{"compound": "Mg₄Fe₃GaO₄(BO₃)₄", "space_group": "Pm", "method": "r2SCAN+U", "lowest optic-mode frequency ω_opt,min [cm-1]": 97}